DFT results

formula & theory & rms vibrational amplitude of lithium along a single axis at T = 298 K [angstrom] & rms vibrational amplitude of iron along a single axis at T = 298 K [angstrom] & rms vibrational amplitude of sulfur along a single axis at T = 298 K [angstrom] & rms vibrational amplitude of oxygen along a single axis at T = 298 K [angstrom] \\
\hline
monoclinic Li2FeS2O8 & r2SCAN+U & 0.123 & 0.090 & 0.084 & 0.111 \\